Calculated properties

| Compound | Space group | Method | Remark | Result |
|---|---|---|---|---|
| IrTeI | No. 11 | r²SCAN+D3 | - | cell volume V 167.2 Å³; number of formula units Z 2 |
| nickel germanide (Ni₃Ge) | No. 194 | HSE06 | - | unit-cell volume (8 atoms) 87.95 Å³; volume per atom 10.99 Å³ |
| potassium titanium fluoride (K₂TiF₆) | No. 164 | r2SCAN | - | cell volume (Z = 1) 129.5 Å³; volume per atom 14.39 Å³ |
| Sb₃Se₂ | No. 166 | HSE06 | - | unit-cell volume (hexagonal axes, 15 atoms) 417.6 Å³ |
| magnesium cadmium sulfide (Mg₅CdS₆) | No. 12 | HSE06 | - | volume of the unit cell (Z = 2) 432.7 Å³ |
| strontium zinc oxide (Sr₅ZnO₆) | No. 12 | PBEsol | - | unit cell volume 377.9 Å³; number of formula units Z 2 |
| SiSn | No. 8 | r2SCAN | - | cell volume 322.6 Å³; number of formula units Z 6 |
| InVO4 | Cmcm | HSEsol | - | conventional cell volume (Z = 4) 317.5 Å³; volume per atom 13.23 Å³ |
| titanium silicide (TiSi) | No. 65 | SCAN+rVV10 | - | unit cell volume (4 atoms) 58.12 Å³; volume per atom 14.53 Å³ |
| BaCaAg₂S₂F₂ | No. 99 | r2SCAN | - | volume of the conventional unit cell 152.7 Å³; number of formula units Z 1 |
| GeTi₂O₆ | No. 21 | PBE | - | cell volume V (Z = 2) 346.2 Å³; volume per atom 19.24 Å³ |
| beta-CrPO₄ | - | r2SCAN | not the ground state | volume of the unit cell (24 atoms) 247.0 Å³ |
| indium chloride (InCl₃) | No. 12 | PBE0 | - | volume of the unit cell 500.8 Å³; number of formula units Z 4; volume per atom 31.30 Å³ |
| RuPt2Au2 | R-3m | r2SCAN | - | volume of the unit cell (hexagonal axes, Z = 3) 237.2 Å³ |
| ruthenium nitride (RuN) | No. 189 | PET-OMat-S (machine-learned potential) | - | conventional cell volume (6 atoms) 65.04 Å³ |
| Ba2PtAu2 | Cmce | r2SCAN | - | unit cell volume (20 atoms) 546.8 Å³ |